* NbFeCoGa (F-43m): r2SCAN elastic stiffness C11 277 GPa, elastic stiffness C12 126 GPa, elastic stiffness C44 121 GPa